Calculated properties

## CdP2O6 (space group C2/c)
r2SCAN meta-GGA results
energy above hull: 7 meV/atom
cohesive energy: 4.93 eV/atom
density: 3.66 g/cm³
experimental value: CdP2O6 (orthorhombic, P212121): density 3.88 g/cm³ (X-ray diffraction)

## NiCo₂Ti₃(PO₄)₆ (space group R3)
r2SCAN+U results
energy above hull: 18 meV/atom
density: 3.41 g/cm³

## DyMoO4Cl (space group C2/m)
r2SCAN meta-GGA results
remark: 4f levels left out
energy above hull: 0.0 meV/atom
density: 4.94 g/cm³

## Sr₈AuN₂ (space group C2/m)
r2SCAN+rVV10 results
energy above hull: 131 meV/atom
cohesive energy: 3.05 eV/atom
density: 3.25 g/cm³
formation energy with spin-orbit coupling: -0.416 eV/atom

## K₂Sc₂USe₆ (space group C2/m)
r2SCAN+rVV10 results
energy above hull: 2 meV/atom
cohesive energy: 4.74 eV/atom
density: 4.59 g/cm³
formation energy with spin-orbit coupling: -1.789 eV/atom

## Cs₂BiPuO₆ (space group Fm3̄m)
r2SCAN+U results
energy above hull: 62 meV/atom
density: 7.88 g/cm³

## CH₆N₆O (space group P2₁/c)
r2SCAN+rVV10 results
energy above hull: 215 meV/atom
cohesive energy: 4.00 eV/atom
density: 1.76 g/cm³

## K₂Zn₃S₄ (space group Ibam)
r2SCAN meta-GGA results
energy above hull: 0.0 meV/atom
cohesive energy: 3.14 eV/atom
density: 3.26 g/cm³

## Sr₃SiP₄ (space group Pnma)
r2SCAN meta-GGA results
energy above hull: 60 meV/atom
cohesive energy: 3.98 eV/atom
density: 3.50 g/cm³

## AgCu₂CoF₈ (space group P1)
r2SCAN+U+rVV10 results
energy above hull: 67 meV/atom
density: 5.26 g/cm³

## Au(H₅O₂)(NO₃)₄·H₂O (space group C2/c)
r2SCAN+rVV10 results
energy above hull: 0.0 meV/atom
cohesive energy: 3.64 eV/atom
density: 3.10 g/cm³
formation energy with spin-orbit coupling: -0.598 eV/atom
experimental value: AuH(NO3)4(H2O)3 (triclinic): density 2.84 g/cm³

## Tl₂ZnSnCl₆ (space group P1)
r2SCAN+rVV10 results
energy above hull: 31 meV/atom
cohesive energy: 3.05 eV/atom
density: 4.69 g/cm³
formation energy with spin-orbit coupling: -1.233 eV/atom